ordered Mg0.5Zn0.5O (C2/m) | MACE-MPA-0 (machine-learned potential) | cell volume V: 237.8 Å³ | number of atoms in the cell: 24